At the r2SCAN+rVV10 level, Na3HBrCl in P21/m shows an E_hull of 95 meV/atom, a cohesive energy of 2.74 eV per atom and a ρ_calc of 2.13 g cm⁻³.
According to r²SCAN, Al2Sr3Ge2 in Immm has a Drude plasma frequency in the a direction of 3.0 eV, an ωp (E ∥ b) of 2.6 eV and a Drude plasma energy ħω_p in the c direction of 0.73 eV.
According to HSE06, a tellurium–gallium defect pair (Te_Si–Ga_Si) in c-Si has a binding energy Eb for EF at the VBM (energy released on pairing) of 1.31 eV, a binding energy Eb for EF at midgap (energy released on pairing) of 1.31 eV, a binding energy Eb for EF at the CBM (energy released on pairing) of 0.84 eV and a binding energy Eb for neutral defects (energy released on pairing) of 1.98 eV.
At the vdW-DF-cx level, Gd5Si3 in P63/mcm shows a magnetic moment of 4.64 μ_B/atom.